According to r2SCAN meta-GGA, Co2Ga2Sr (Fddd) has an electronic density of states at the Fermi level N(EF) of 0.24 per eV per atom. According to r2SCAN meta-GGA, calcium plumbate (Ca2PbO4) (Pbam) has an average atomic basin volume of calcium from Bader analysis of 11.9 Å3, an average atomic basin volume of lead from Bader analysis of 14.1 Å3 and an average atomic basin volume of oxygen from Bader analysis of 14.7 Å3.